r2SCAN with spin-orbit coupling run on CaSbS₂I [C2/m, no. 12] finished: E_inv (r2SCAN, negative for inverted bands) = 1.26 eV